Computed values

cesium potassium iridium bromide (Cs2KIrBr6) (space group Fm-3m), element: Cs by a learned potential, harmonic, on a structure that the potential relaxed and DFT didn't => lowest Γ-point optical phonon frequency from a machine-learned potential (negative if imaginary) -9 cm-1, ω_max(Γ) (MLIP, no LO-TO splitting) 237 cm-1, lowest phonon frequency at cell-doubling wavevectors from a machine-learning potential (negative if imaginary) -1 cm-1, largest imaginary phonon frequency from a machine-learning potential (given as negative, 0 if none) -9 cm-1, maximum phonon frequency (machine-learning potential) 246 cm-1
Ba2AuCdPb6 intermetallic (space group Cm), element: Ba by a learned potential, harmonic, on a structure that the potential relaxed and DFT didn't => lowest Γ-point optical phonon frequency from a machine-learned potential (negative if imaginary) 17 cm-1, ω_max(Γ) (MLIP, no LO-TO splitting) 139 cm-1, lowest phonon frequency at cell-doubling wavevectors from a machine-learning potential (negative if imaginary) 12 cm-1, largest imaginary phonon frequency from a machine-learning potential (given as negative, 0 if none) 0 cm-1, maximum phonon frequency (machine-learning potential) 142 cm-1, average phonon frequency from a machine-learning interatomic potential 68 cm-1
potassium gold sulfide (KAu3S2) (space group P-3m1), element: K by a learned potential, harmonic, on a structure that the potential relaxed and DFT didn't => lowest Γ-point optical phonon frequency from a machine-learned potential (negative if imaginary) 44 cm-1, ω_max(Γ) (MLIP, no LO-TO splitting) 353 cm-1, lowest phonon frequency at cell-doubling wavevectors from a machine-learning potential (negative if imaginary) 19 cm-1, largest imaginary phonon frequency from a machine-learning potential (given as negative, 0 if none) 0 cm-1, maximum phonon frequency (machine-learning potential) 361 cm-1, average phonon frequency from a machine-learning interatomic potential 142 cm-1
KNaSe (space group Pnma), element: K by a learned potential, harmonic, on a structure that the potential relaxed and DFT didn't => lowest Γ-point optical phonon frequency from a machine-learned potential (negative if imaginary) 63 cm-1, ω_max(Γ) (MLIP, no LO-TO splitting) 199 cm-1, lowest phonon frequency at cell-doubling wavevectors from a machine-learning potential (negative if imaginary) 41 cm-1, largest imaginary phonon frequency from a machine-learning potential (given as negative, 0 if none) 0 cm-1, maximum phonon frequency (machine-learning potential) 216 cm-1, average phonon frequency from a machine-learning interatomic potential 127 cm-1